Calculated properties

optB86b-vdW gives SnGeSTe in Pm (-1% biaxial strain in the (100) plane) an E_strain of 1.223 meV atom⁻¹ and an average in-plane stress (tensile positive) of -0.689 GPa.

DD-RSH-CAM gives a Cd interstitial in zinc-blende CdS (remark: further charges may be stable) a double donor level (+/2+) above Ev of 2.57 eV, a double donor level (+/2+) below Ec of 0.11 eV, a donor level (0/+) above Ev of 2.66 eV and a donor level (0/+) below Ec of 0.03 eV.

OFR2 predicts that Ta substituting for Ti (6-fold site) in TiO in P-62m (1 in 18) (remark: doubtful: it includes the strain energy of another functional's geometry) has a substitutional energy of 2.46 eV.

r²SCAN+rVV10 with HSE06 band edges predicts that P4mm PbTiO3(100) on P43212 Cu2S(101) has a VBO (film relative to the substrate) of -1.75 eV and a CBO (film relative to the substrate) of -0.208 eV.

PBEsol+DMFT gives ZrNb3Si2 in Fmm2 (-1% biaxial strain in the (010) plane) a max. long-lived d moment (PM state) of 0.117 Bohr magnetons, a largest instantaneous d-shell magnetic moment of 1.744 Bohr magnetons and a m*/m_band of 1.083.

r²SCAN+U gives KFeHBP2O9 in P-1 a C11 of 140 GPa, a C12 of 39.5 GPa, a C13 of 43.1 GPa, a C22 of 81.7 GPa, a C23 of 60.7 GPa and a C33 of 139 GPa.

r²SCAN gives FrTaTeO6 in P312 a VB1–VB2 splitting of 0.35 eV.

r²SCAN with HSE06 band edges predicts that Hf substituting for Ta in LiTaF6 in R-3 (remark: further charges may be stable) has a no. of unpaired electrons for defect charge 0 of 1 and a no. of unpaired electrons for defect charge -1 of 0.00.

r²SCAN shifted to the HSE06 gap predicts that GaAl3O6 in P-1 has a long-wavelength refractive index of 1.73, an electronic contribution to the dielectric constant of 2.98, a real part of the complex refractive index at 589 nm of 1.74, a birefringence in the long-wavelength limit of 0.011, a birefringence value (Δn) at λ = 589 nm of 0.011 and an Abbe number Vd of 68.

r²SCAN predicts that Heusler ScAu2In has a theoretical band gap Eg of 0.00 eV.

r²SCAN gives Ti3NiPt2 in Cmmm an average Ti Bader charge of 1.33 e, an average Ni Bader charge of -0.73 e and an average Pt Bader charge of -1.63 e.

HSE06, corrected for spin-orbit coupling gives PtAs2 in Pa-3 a theoretical minimum direct band gap of 1.45 eV.

r²SCAN+SOC predicts that Ga2Te3 in I41md (remark: The undoped crystal's own electrons and holes change the coefficient by 10 μV/K or more up to 10¹⁸ per cm³ at 900 K, and the second set's often at heavier doping and lower temperature too. Those values hang on the gap, and on giving electrons and holes the same relaxation time. r2SCAN usually makes a gap too narrow. HSE06 gives these bands a gap of 1.41 eV) has an undoped electrical conductivity over relaxation time at 600 K of 0.00022 ×10¹⁸ per Ω m s and an undoped electrical conductivity over relaxation time at 900 K of 0.012 ×10¹⁸ per Ω m s.

PET-OMAD-S (machine-learned potential) predicts that TiIrSi in Pnma (at 15 GPa) has a volume of 13.4 Å3/atom.

r²SCAN predicts that Pd6AuSb in P4/mmm has a resistivity × MFP, worst axis of 11.7 ×10⁻¹⁶ Ω m².

PET-MAD-S 1.6 (machine-learned potential) gives Ta2SiC in P6_3/mmc a volume of 13.7 Å3/atom.

r²SCAN predicts that SrScHfPt2 in I-4m2 has a number of 3d electrons per scandium atom in filled states of 1.9, a scandium 3d band centre (filled states only, Fermi level at zero) of -2.30 eV, a number of 5d electrons per hafnium atom in filled states of 3.1, a hafnium 5d band centre (filled states only, Fermi level at zero) of -2.39 eV, a number of 5d electrons per platinum atom in filled states of 9.0 and a platinum 5d band centre (filled states only, Fermi level at zero) of -3.97 eV.

r²SCAN gives Zr6GeSb2 in P-62m a bulk modulus K of 122 GPa.

r²SCAN predicts that TiFe6P4 in P-6m2 has a total magnetic moment per atom of 0.00 μB per atom.

r²SCAN with HSE06 band edges predicts that a S monovacancy in SrCuSF in P4/nmm (in the growth that favours it most) has an energy of formation for net charge 0 with the electron chemical potential at the VBM of 2.36 eV, an energy of formation for net charge -1 with the electron chemical potential at the VBM of 5.12 eV and an energy of formation for net charge -2 with the electron chemical potential at the VBM of 7.92 eV.

r²SCAN+DMFT at 600 K with a fixed double counting gives Fe2PdAs2 in I4/mmm (double counting: fixed, bands: r2scan, kelvin: 600) a percentage of magnetic-ion-derived states at the poorer edge of the DMFT gap Eg, reported as 0 if Eg is zero or set by a wide band of 0.00 %.

LDA predicts that C10H8N6 in P2_1 (at 1.5 GPa) (remark: doubtful) has a conduction-band effective mass of 5.25 m_e.

r²SCAN predicts that La5Ge4 in Pnma has a shear modulus G of 26.9 GPa, a Young modulus of 69.6 GPa, a Poisson coefficient of 0.29, a crystal density of 6.27 g/cc, a bulk modulus (K) of 56.3 GPa and a universal anisotropy factor AU of 1.0.

r²SCAN+SOC gives positive charge carriers (holes) in Bi4O7 in P-1 (remark: The undoped crystal's own electrons and holes change the coefficient by 10 μV/K or more up to 10¹⁸ per cm³ at 900 K, and the second set's often at heavier doping and lower temperature too. Those values hang on the gap, and on giving electrons and holes the same relaxation time. r2SCAN usually makes a gap too narrow. HSE06 gives these bands a gap of 2.14 eV) a 300 K Seebeck coefficient when doped to 1e+18 carriers per cubic centimeter of 709 μV/K, a 300 K Seebeck coefficient when doped to 1e+19 carriers per cubic centimeter of 510 μV/K, a 300 K Seebeck coefficient when doped to 1e+20 carriers per cubic centimeter of 313 μV/K and a 300 K Seebeck coefficient when doped to 1e+21 carriers per cubic centimeter of 118 μV/K.